BaAgBiTe3 [P21/m] by HSE06 + spin-orbit coupling => intrinsic thermopower along the most conductive direction at 300 K -471 μV/K, intrinsic thermopower along the most conductive direction at 600 K -251 μV/K, intrinsic thermopower along the most conductive direction at 900 K -178 μV/K, zero-doping Seebeck coefficient at 300 K in the second most conductive principal direction -768 μV/K, zero-doping Seebeck coefficient at 600 K in the second most conductive principal direction -454 μV/K, zero-doping Seebeck coefficient at 900 K in the second most conductive principal direction -330 μV/K
ordered Ga0.5Al0.5P [P-4m2] by r2SCAN + spin-orbit coupling => S (undoped, 900 K) -94 μV/K
γ-magnesium silver antimonide by r2SCAN + spin-orbit coupling (remark: The undoped crystal's own electrons and holes change the coefficient by 10 μV/K or more up to 10²¹ per cm³ at 300 K, up to 10²¹ at 600 K and up to 10²¹ at 900 K, and the second set's often at heavier doping and lower temperature too. Those values hang on the overlap, and on giving electrons and holes the same relaxation time. r2SCAN can close a real gap. HSE06 gives these bands no gap) => S (undoped, 300 K) 0 μV/K, S (undoped, 600 K) 0 μV/K, S (undoped, 900 K) 0 μV/K
Cd3SSe2 [Cc] by HSE06 + spin-orbit coupling => S (undoped, 900 K) -650 μV/K
Sb2Se3 (diantimony triselenide) [P21/m] by HSE06 + spin-orbit coupling => intrinsic thermopower along the most conductive direction at 900 K 30 μV/K
La3WN5 [I4/mcm] by HSE06 + spin-orbit coupling => intrinsic Seebeck coefficient along the a axis at 900 K 371 μV/K, Seebeck coefficient S_c of the undoped material at 900 K -327 μV/K
ordered Sr0.5Ca1.5Ge [Pmc21] by r2SCAN + spin-orbit coupling (remark: The undoped crystal's own electrons and holes change the coefficient by 10 μV/K or more up to 10¹⁸ per cm³ at 600 K and up to 10¹⁹ at 900 K, and the second set's often at heavier doping and lower temperature too. Those values, of which some even have their sign reversed, hang on the gap, and on giving electrons and holes the same relaxation time. r2SCAN usually makes a gap too narrow. HSE06 gives these bands a gap of 0.81 eV) => S (undoped, 600 K) -306 μV/K, S (undoped, 900 K) -261 μV/K
Ca2O8W3 [Cm] by r2SCAN+U + spin-orbit coupling => intrinsic thermopower along the most conductive direction at 900 K 120 μV/K, zero-doping Seebeck coefficient at 900 K in the second most conductive principal direction 564 μV/K, thermoelectric power of the undoped crystal along its least conducting principal axis at 900 K -545 μV/K